Simulation summary

With r2SCAN meta-GGA, we obtain for Zn2GeSiN4 (I-42m) (at 300 K) an ω at 50% κph accumulation (100 nm grains) of 120 cm-1 and an ω at 90% κph accumulation (100 nm grains) of 234 cm-1. Calculations on Ba3ZrIr2O9 (P63/mmc) (at 300 K) with r2SCAN meta-GGA yield an ω at 50% κph accumulation (100 nm grains) of 65 cm-1 and an ω at 90% κph accumulation (100 nm grains) of 268 cm-1. With r2SCAN+U, we obtain for Ba5Y8Mn4O21 (No. 87) (at 600 K) an ω at 50% κph accumulation (100 nm grains) of 53 cm-1 and an ω at 90% κph accumulation (100 nm grains) of 276 cm-1. Calculations on RbBiTe2 (No. 166) (at 300 K) with r2SCAN+rVV10 yield an ω at 50% κph accumulation (100 nm grains) of 44 cm-1 and an ω at 90% κph accumulation (100 nm grains) of 92 cm-1.